Simulation summary

| Compound | Space group | Method | Result |
|---|---|---|---|
| La₆CuTe₅ | C2/m | r2SCAN+rVV10 | La 5d partial density of states at the Fermi level per eV per La atom 0.80; La 4f partial density of states at the Fermi level per eV per La atom 0.12; Cu 3d partial density of states at the Fermi level per eV per Cu atom 0.078; Te 5s partial density of states at the Fermi level per eV per Te atom 0.005; Te 5p partial density of states at the Fermi level per eV per Te atom 0.086 |
| Zr₃Zn₂Ga₄ | C2/m | r2SCAN | Zr 4d partial density of states at the Fermi level per eV per Zr atom 0.58; Zn 3d partial density of states at the Fermi level per eV per Zn atom 0.011; Ga 4s partial density of states at the Fermi level per eV per Ga atom 0.009; Ga 4p partial density of states at the Fermi level per eV per Ga atom 0.089 |
| CaLaMg₂Ni | P4/mmm | r2SCAN | Ca 3d partial density of states at the Fermi level per eV per Ca atom 0.42; La 5d partial density of states at the Fermi level per eV per La atom 0.66; La 4f partial density of states at the Fermi level per eV per La atom 0.11; Ni 3d partial density of states at the Fermi level per eV per Ni atom 0.24 |
| Y₂PtAuGa₄ | Amm2 | r2SCAN | Y 4d partial density of states at the Fermi level per eV per Y atom 0.43; Pt 5d partial density of states at the Fermi level per eV per Pt atom 0.13; Au 5d partial density of states at the Fermi level per eV per Au atom 0.063; Ga 4s partial density of states at the Fermi level per eV per Ga atom 0.018; Ga 4p partial density of states at the Fermi level per eV per Ga atom 0.15 |